First-principles data

Ta3Be2 (space group No. 127) by r2SCAN meta-GGA => 400–700 nm absorption cross section per volume of a sphere in water in the small-particle limit 17 μm²/μm³, 700–1350 nm absorption cross section per volume of a sphere in water in the small-particle limit 6.1 μm²/μm³
Sr3PdGa3Ge2 (space group No. 189) by r2SCAN meta-GGA => 400–700 nm absorption cross section per volume of a sphere in water in the small-particle limit 17 μm²/μm³, 700–1350 nm absorption cross section per volume of a sphere in water in the small-particle limit 4.7 μm²/μm³
Ba2YZrO6 (space group No. 225) by r2SCAN meta-GGA => 400–700 nm absorption cross section per volume of a sphere in water in the small-particle limit 0.81 μm²/μm³, 700–1350 nm absorption cross section per volume of a sphere in water in the small-particle limit 3.7 μm²/μm³
HfTiRh2 (space group P4/mmm) by r2SCAN meta-GGA => 400–700 nm absorption cross section per volume of a sphere in water in the small-particle limit 14 μm²/μm³, 700–1350 nm absorption cross section per volume of a sphere in water in the small-particle limit 6.8 μm²/μm³